Computed values

Calculations on Al₂InAsSb₂ (space group No. 1) with PBEsol yield a calculated maximum bandgap in the neighbourhood of the Fermi energy of 0.264 eV and a calculated E_LUMO − E_HOMO of 0.264 eV.
With r2SCAN+rVV10, we obtain for Ta₂Ni(211) (I4/mcm) grown on InSb(110) (F4̄3m) a minimum atom–atom distance between film and substrate of 2.51 Å and an interfacial dipole of 0.298 eV.
Calculations on C₁₂H₁₂CoN₈ (space group No. 14) with r2SCAN+rVV10 yield an average QTAIM atomic volume of Co of 9.3 Å^3, an average QTAIM atomic volume of C of 10.5 Å^3, an average QTAIM atomic volume of N of 13.0 Å^3 and an average QTAIM atomic volume of H of 4.9 Å^3.
With r2SCAN, we obtain for RuPaPH (space group No. 129) a 3p orbital population per P atom (occupied states) of 3.2, a band center ε_3p − EF of occupied P states of -4.75 eV, a 1s orbital population per H atom (occupied states) of 0.9 and a band center ε_1s − EF of occupied H states of -5.34 eV.
With r2SCAN, we obtain for TiRhInO₅ (space group No. 9) a mean atomic volume of 11 Å^3/atom.
Calculations on AuCoCa₂N (space group No. 123) with r2SCAN yield a main component Vzz of the EFG tensor at N of -2.47 ×10²¹ V/m², an EFG asymmetry parameter η at the N site of 0.00, a magnitude of the N quadrupole coupling constant of 1.22 MHz and a highest pure quadrupole resonance frequency of nitrogen of 0.917 MHz.
Calculations on electrons in SrAg2V4O12 (space group P4/nbm) with r2SCAN + spin-orbit coupling (remark: The electrons are so heavy that they may hop rather than move in bands, which the calculation assumes) yield a S (300 K, doping 1e+18 cm⁻³) of -756 μV/K, a S (300 K, doping 1e+19 cm⁻³) of -558 μV/K, a S (300 K, doping 1e+20 cm⁻³) of -359 μV/K and a S (300 K, doping 1e+21 cm⁻³) of -160 μV/K.
Calculations on KHS (space group No. 11) with LDA (remark: doubtful: it relaxed to a cell whose proportions differ from the given one's by over 8%) yield a mean atomic volume of 21 Å^3/atom.
Calculations on a vacancy on the B sublattice (V_B) in Bi₂BaB₄O₁₀ (space group No. 14) (site 4e at 0.2 0.13 0.66) with r2SCAN with HSE06 band edges (remark: further charges may be stable) yield an E(3+/2+) - E_VBM of 0.23 eV, an E_CBM - E(3+/2+) of 4.47 eV, an E(2+/+) - E_VBM of 0.61 eV, an E_CBM - E(2+/+) of 4.09 eV, an E(+/−) - E_VBM of 1.13 eV and an E_CBM - E(+/−) of 3.57 eV.
With r2SCAN, we obtain for the (101) surface of Fe₂SrP₂ (space group No. 139) (3.6 Å film) (remark: doubtful: it includes the strain energy of another functional's geometry) a surface energy σ of 1.1 J/m2.
With r2SCAN+rVV10, we obtain for C₁₀H₁₀FeN₁₂O₂ (space group No. 14) an E_f of -0.1 eV/atom.
Calculations on BiTeSe (space group No. 12) (at 300 K) with r2SCAN+rVV10 yield a single-grain lattice thermal conductivity κl (a axis, 100 nm grain) of 0.78 W m⁻¹ K⁻¹, a single-grain lattice thermal conductivity κl (b axis, 100 nm grain) of 1.8 W m⁻¹ K⁻¹ and a phonon thermal conductivity in the c direction inside one 100 nm grain of 0.76 W m⁻¹ K⁻¹.
Calculations on AgCuRb₄As₂ (space group No. 12) with r2SCAN+rVV10 shifted to the HSE06 gap yield a long-wavelength refractive index of 2.50, a clamped-ion dielectric permittivity ε(∞) of 6.24, a n at 589 nm of 3.03, an optical anisotropy Δn in the long-wavelength limit of 0.364, a Δn(589 nm) of 0.721 and an optical absorption edge at 1 μm⁻¹ (direct transitions only) of 2.20 eV.
Calculations on Ir₂NiY₂ (space group No. 71) with r2SCAN yield an imaginary part of the interband dielectric function at 0.5 eV of 64, an imaginary part of the interband dielectric function at 0.75 eV of 46, an imaginary part of the interband dielectric function at 1 eV of 32, an imaginary part of the interband dielectric function at 1.25 eV of 31, an imaginary part of the interband dielectric function at 1.5 eV of 26 and an imaginary part of the interband dielectric function at 2 eV of 20.
With OFR2, we obtain for Cu₂Ba₂PAs (space group No. 187) a R(589 nm) of 41.82 %, a n at 589 nm of 3.473, an extinction coefficient at 589 nm of 1.967, a n at 193 nm of 1.422 and an extinction coefficient at 193 nm of 1.685.
With r2SCAN with HSE06 band edges, we obtain for substitutional As on the S site (As_S) in RuPS (space group No. 14) (in the growth that favours it most) an energy of defect formation with the Fermi level at the gap centre of 0.79 eV.
Calculations on Cr₅HgSe₈ (space group No. 12) with r2SCAN yield a 5d orbital population per Hg atom (occupied states) of 10, a band center ε_5d − EF of occupied Hg states of -5.03 eV, a 3d orbital population per Cr atom (occupied states) of 4.8, a band center ε_3d − EF of occupied Cr states of -2.15 eV, a 4p orbital population per Se atom (occupied states) of 4.6 and a band center ε_4p − EF of occupied Se states of -2.92 eV.
Calculations on the (101̄2) surface of AgYTe₂ (space group No. 156) (Te termination above Y, from the bulk band edges) with HSE06 yield a surface EA of 3.6 eV.
With r2SCAN, we obtain for FePtAl2 (space group Fm-3m) a volume-normalised absorption cross-section of a small spherical particle in water over 400–700 nm of 21 μm²/μm³ and a volume-normalised absorption cross-section of a small spherical particle in water over 700–1350 nm of 4.5 μm²/μm³.
Calculations on Sc4Ir3 (space group R-3m) with SevenNet-l3i5 (machine-learned potential) yield a C44 of 38.29 GPa, a Poisson's ratio (Voigt–Reuss–Hill average) of 0.379, a longitudinal wave speed cL in a polycrystal of 4.075 km s⁻¹, a polycrystalline transverse sound velocity of 1.797 km s⁻¹ and a Debye temperature ΘD from the average sound velocity of 225.0 K.
Calculations on Be₂SiSe₄ (space group No. 121) with r2SCAN yield a calculated energy band gap of 2.6 eV.
With r2SCAN+rVV10, we obtain for Ta₂FeSe₆ (space group No. 12) a layer thickness between outermost atomic planes of 3.86 Å, a bulk layer spacing d of 6.32 Å and a d_min (interlayer, atom to atom) of 3.55 Å.
Calculations on PbZn₁₆Ge₈Si₇As₃₂ (space group No. 81) with r2SCANh yield a net spin moment of 0.0 Bohr magnetons per atom.
Calculations on In₂TlKTeSe₃ (space group No. 5) with HSE06 yield a calculated direct band gap of 2.64 eV.